DFT results

At the PBEsol level, TaRuCoAl (Pmmm) shows a formation energy of -0.46 eV/atom.
According to r2SCAN+rVV10, MgS (100) (Fm-3m) covered by SrAl4O7 (110) (C2/c) has an ideal work of separation (W_sep) of 1.57 J/m2, a shortest interatomic distance across the interface of 1.95 angstrom and a potential step due to the interface dipole of -0.885 eV.
At the HSE06 level, WV2O6 (C2) (no spin) (remark: doubtful: it includes the strain energy of another functional's geometry) shows a total energy referenced to the ferromagnetically initialised calculation of 1211 meV per V atom.
At the r2SCAN+U level, Ba2ScUO6 (Fm-3m) shows an occupation n_5p per Ba atom of 5.9, a barium 5p band centre (filled states only, valence band top at zero) of -12.15 eV, an occupation n_3d per Sc atom of 1.2, a scandium 3d band centre (filled states only, valence band top at zero) of -3.47 eV, an occupation n_6d per U atom of 1.6 and a uranium 6d band centre (filled states only, valence band top at zero) of -3.88 eV.
According to r2SCAN+rVV10, CsYTiS4 (P21/m) has a Vzz(Ti) of -3.15 ×10²¹ V/m², an EFG asymmetry parameter η at the Ti site of 0.68, a magnitude of the Ti quadrupole coupling constant of 18.8 MHz and a highest nuclear quadrupole resonance frequency of titanium of 3.84 MHz.
At the r²SCAN level, La2Mg4NiPt (Amm2) shows a La 5d projected DOS at the Fermi level (states/eV per La atom) of 1.00, a La 4f projected DOS at the Fermi level (states/eV per La atom) of 0.11, a Ni 3d projected DOS at the Fermi level (states/eV per Ni atom) of 0.36 and a Pt 5d projected DOS at the Fermi level (states/eV per Pt atom) of 0.13.
According to r2SCAN+rVV10, C14H16N2O8Zn (P-1) has a Pugh ratio (K/G) of 2.14, a longitudinal speed of sound of 4.96 km s⁻¹, a transverse elastic wave velocity vt of 2.66 km s⁻¹, a Debye-averaged speed of sound of 2.97 km s⁻¹, a T_Debye of 433 K and a κL,min of 1.4 W/m·K.
At the r²SCAN level, Cu10AgAu (C2/m) shows a density of 10.43 g/cm3, an average nearest-neighbour interatomic distance of 2.541 angstrom, a lattice parameter along the a axis of 7.399 angstrom, a length of lattice vector b of 7.408 angstrom, a c-axis length of 5.762 angstrom and a lattice parameter β (conventional cell) of 108.5 degrees.
At the HSE06 level, AgAsS (Pnma) shows a calculated energy band gap of 0.65 eV.
According to the Wannier-Mott model (on r2SCAN's masses and permittivity), Mg2ZnP2 (P3m1) (remark: by the Wannier-Mott model) has a calculated exciton binding energy Eb accounted for in the optical band gap of 0.02 eV.
According to r²SCAN, Pb8Y6OF32 (R-3) has a me* (DOS) of 10 m_0, a conduction band effective density of states Nc at room temperature of 8.3e+20 per cm³, an energy difference between the first and second conduction bands of 0.00 eV, a mdh* of 25 m_0, an effective valence band density of states (300 K) of 3.1e+21 per cm³ and a valence-band separation Ev1 − Ev2 of 0.00 eV.
According to r²SCAN, MgGa2Al3 (C2/m) has a formation energy of 0.02 eV/atom.
According to r²SCAN, Rh3Al5 (Cmmm) has a reflectivity at 450 nm of 45 %, a reflectivity at 550 nm of 45 %, a reflectivity at 633 nm of 46 % and a reflectivity at 650 nm of 46 %.
According to r2SCAN+rVV10, C10H16N2S2 (C2/c) has a Pugh ratio (K/G) of 2.69, a longitudinal speed of sound of 3.86 km s⁻¹, a transverse elastic wave velocity vt of 1.93 km s⁻¹, a Debye-averaged speed of sound of 2.16 km s⁻¹, a T_Debye of 312 K and a κL,min of 1.0 W/m·K.
According to r²SCAN, YMn2GeN (Cmcm) has a C11 of 165 GPa, a C12 of 74.0 GPa, a C13 of 68.1 GPa, a C22 of 161 GPa, a C23 of 53.0 GPa and a C33 of 205 GPa.
According to PBEsol+SOC, VMnIrNi (Pmmm) (remark: doubtful) has a magnetic moment per atom of 0.45 μB per atom.